1. CuFeS2 in I-42d: r2SCAN+D3 (remark: D3 may have made this false; the highest polar mode's) zone-center TO phonon frequency 371 cm^-1
2. rutile tin(IV) oxide: r2SCAN0 (remark: the highest polar mode's) zone-center TO phonon frequency 627 cm^-1